First-principles data

C9H19BN4O5 (Cc); r2SCAN+rVV10; mean Bader basin volume (C): 7.4 Å³; mean Bader basin volume (H): 5.4 Å³; mean Bader basin volume (B): 1.2 Å³; mean Bader basin volume (O): 15.1 Å³; mean Bader basin volume (N): 9.1 Å³
Sr3Cu2Fe2O5S2 (I4/mmm); DFT-r2SCAN; mean Bader basin volume (Sr): 16.3 Å³; mean Bader basin volume (Cu): 12.6 Å³; mean Bader basin volume (Fe): 8.3 Å³; mean Bader basin volume (O): 13.0 Å³; mean Bader basin volume (S): 23.1 Å³
Ba4Pd3Cu (Pmm2); DFT-r2SCAN; mean Bader basin volume (Ba): 30.5 Å³; mean Bader basin volume (Pd): 32.9 Å³; mean Bader basin volume (Cu): 28.3 Å³
ZrFeRhAl (F-43m); DFT-r2SCAN; mean Bader basin volume (Zr): 12.3 Å³; mean Bader basin volume (Fe): 15.9 Å³; mean Bader basin volume (Rh): 22.5 Å³; mean Bader basin volume (Al): 8.3 Å³
ZnGa3Sb4 (I-42m); r2SCAN+rVV10; mean Bader basin volume (Zn): 18.7 Å³; mean Bader basin volume (Ga): 20.8 Å³; mean Bader basin volume (Sb): 35.8 Å³
Sr3Pd3Ga (C2/m); DFT-r2SCAN; mean Bader basin volume (Sr): 20.9 Å³; mean Bader basin volume (Pd): 32.2 Å³; mean Bader basin volume (Ga): 19.7 Å³
Li4ScNp3S8 (R-3m); DFT-r2SCAN; mean Bader basin volume (Li): 4.0 Å³; mean Bader basin volume (Sc): 10.6 Å³; mean Bader basin volume (Np): 20.3 Å³; mean Bader basin volume (S): 30.6 Å³
Pt6InBi (P4/mmm); DFT-r2SCAN; mean Bader basin volume (Pt): 17.6 Å³; mean Bader basin volume (In): 12.8 Å³; mean Bader basin volume (Bi): 16.5 Å³
ikaite (CaCO3·6H2O); r2SCAN+rVV10; mean Bader basin volume (Ca): 11.7 Å³; mean Bader basin volume (H): 1.7 Å³; mean Bader basin volume (C): 3.0 Å³; mean Bader basin volume (O): 16.0 Å³
Pb2Cu3B4O11 (P2/c); r2SCAN+U; mean Bader basin volume (Pb): 24.8 Å³; mean Bader basin volume (Cu): 11.4 Å³; mean Bader basin volume (B): 1.4 Å³; mean Bader basin volume (O): 13.3 Å³
PdPtAuIn (F-43m); DFT-r2SCAN; mean Bader basin volume (Pd): 16.1 Å³; mean Bader basin volume (Pt): 19.0 Å³; mean Bader basin volume (Au): 17.8 Å³; mean Bader basin volume (In): 14.4 Å³
FrBiMnCl6 (P312); r2SCAN+U+rVV10; mean Bader basin volume (Fr): 44.2 Å³; mean Bader basin volume (Bi): 20.4 Å³; mean Bader basin volume (Mn): 11.4 Å³; mean Bader basin volume (Cl): 33.9 Å³